Simulation summary

RbMgBi (P4/nmm) by HSE06 -> theoretical E_gap 0.9 eV